Computed values

TiSe$_5$ (space group Cmcm) (+2.4% (010) biaxial strain) was studied in r²SCAN+D3(BJ), where its maximum first-shell bond length around titanium equals 2.699 Å and its strain perpendicular to the (010) plane equals -0.833 %.
rock-salt InAs (space group Fm$\bar{3}$m) (ε_[110] = -4.5%, uniaxial) was studied in GGA-PBEsol, where its wavenumber of the lowest-lying optical phonon at the Brillouin zone centre (negative if imaginary) equals 120.1 1/cm.